KAgSeCl$_{6}$ (space group P312) / r2SCAN+rVV10 shifted to the HSE06 gap / refractive index at long wavelengths: 2.03 / electronic permittivity: 4.10 / refractive index at 589 nm: 2.14 / birefringence at long wavelengths: 0.076 / birefringence at 589 nm: 0.113 / Abbe number: 11
Cd(VO)$_{2}$(PO$_{4}$)$_{2}$ (space group P2$_{1}$/c) / r2SCAN+U shifted to the HSE06 gap / refractive index at long wavelengths: 1.85 / electronic permittivity: 3.42 / refractive index at 589 nm: 1.88 / birefringence at long wavelengths: 0.119 / birefringence at 589 nm: 0.129 / Abbe number: 36
Nb$_{2}$VO$_{6}$ (space group P4$_{2}$/mnm) / r2SCAN+U shifted to the HSE06 gap / refractive index at long wavelengths: 3.03 / electronic permittivity: 9.18 / refractive index at 589 nm: 2.11 / birefringence at long wavelengths: 0.190 / birefringence at 589 nm: 0.622 / onset of direct absorption at 1 per μm: 0.97 eV
Ga$_{2}$TeSe$_{2}$ (space group I4$_{1}$md) / r2SCAN+rVV10 shifted to the HSE06 gap / refractive index at long wavelengths: 2.58 / electronic permittivity: 6.66 / refractive index at 589 nm: 2.78 / birefringence at long wavelengths: 0.001 / birefringence at 589 nm: 0.021 / onset of direct absorption at 1 per μm: 2.84 eV
C6H4BrNO2Pb (space group C2/c) / r2SCAN+rVV10 shifted to the HSE06 gap / refractive index at long wavelengths: 1.92 / electronic permittivity: 3.68 / refractive index at 589 nm: 1.98 / birefringence at long wavelengths: 0.198 / birefringence at 589 nm: 0.212 / Abbe number: 21
BaSr(SeO4)2 (space group R-3) / r2SCAN shifted to the HSE06 gap / refractive index at long wavelengths: 1.71 / electronic permittivity: 2.91 / refractive index at 589 nm: 1.72 / birefringence at long wavelengths: 0.011 / birefringence at 589 nm: 0.012 / Abbe number: 57
NdTm$_{3}$S$_{6}$ (space group P2$_{1}$/m) / r2SCAN shifted to the HSE06 gap / refractive index at long wavelengths: 2.50 / electronic permittivity: 6.23 / refractive index at 589 nm: 2.66 / birefringence at long wavelengths: 0.023 / birefringence at 589 nm: 0.035 / onset of direct absorption at 1 per μm: 2.48 eV
Ca$_{2}$ZrWO$_{6}$ (space group P2$_{1}$/c) / r2SCAN+U shifted to the HSE06 gap / refractive index at long wavelengths: 2.24 / electronic permittivity: 5.01 / refractive index at 589 nm: 2.22 / birefringence at long wavelengths: 0.049 / birefringence at 589 nm: 0.165 / onset of direct absorption at 1 per μm: 1.62 eV
SrCa3Br8 (space group R-3m) / r2SCAN+rVV10 shifted to the HSE06 gap / refractive index at long wavelengths: 1.75 / electronic permittivity: 3.08 / refractive index at 589 nm: 1.78 / birefringence at long wavelengths: 0.029 / birefringence at 589 nm: 0.031 / Abbe number: 36
C$_{4}$H$_{6}$O$_{2}$S$_{4}$ (space group P$\bar{1}$) / r2SCAN+rVV10 shifted to the HSE06 gap / refractive index at long wavelengths: 1.90 / electronic permittivity: 3.60 / refractive index at 589 nm: 1.94 / birefringence at long wavelengths: 0.210 / birefringence at 589 nm: 0.225 / Abbe number: 26
LiLaSiO$_{4}$ (space group P2$_{1}$/c) / r2SCAN shifted to the HSE06 gap / refractive index at long wavelengths: 1.72 / electronic permittivity: 2.96 / refractive index at 589 nm: 1.74 / birefringence at long wavelengths: 0.038 / birefringence at 589 nm: 0.041 / Abbe number: 57; vs expt.: LiLaSiO4 (phase not stated): refractive index 1.87 (at 589 nm, middle principal value)
SrSn5Se6 (space group C2/m) / r2SCAN+rVV10 shifted to the HSE06 gap / refractive index at long wavelengths: 4.63 / electronic permittivity: 21.4 / refractive index at 589 nm: 4.75 / birefringence at long wavelengths: 0.213 / birefringence at 589 nm: 0.517 / onset of direct absorption at 1 per μm: 0.67 eV
ScP$_{3}$O$_{9}$ (space group Cc) / r2SCAN shifted to the HSE06 gap / refractive index at long wavelengths: 1.59 / electronic permittivity: 2.52 / refractive index at 589 nm: 1.60 / birefringence at long wavelengths: 0.016 / birefringence at 589 nm: 0.017 / Abbe number: 70
Sr$_{3}$PbTe$_{4}$ (space group Pmmm) / r2SCAN+rVV10 shifted to the HSE06 gap / refractive index at long wavelengths: 2.74 / electronic permittivity: 7.51 / refractive index at 589 nm: 3.37 / birefringence at long wavelengths: 0.219 / birefringence at 589 nm: 1.068 / onset of direct absorption at 1 per μm: 2.18 eV
AgSO$_{3}$ (space group P2$_{1}$/c) / r2SCAN shifted to the HSE06 gap / refractive index at long wavelengths: 1.73 / electronic permittivity: 2.99 / refractive index at 589 nm: 1.75 / birefringence at long wavelengths: 0.005 / birefringence at 589 nm: 0.009 / Abbe number: 45
Ca$_{6}$N$_{2}$Se$_{3}$ (space group R$\bar{3}$c) / r2SCAN shifted to the HSE06 gap / refractive index at long wavelengths: 2.31 / electronic permittivity: 5.32 / refractive index at 589 nm: 2.45 / birefringence at long wavelengths: 0.031 / birefringence at 589 nm: 0.041 / onset of direct absorption at 1 per μm: 3.18 eV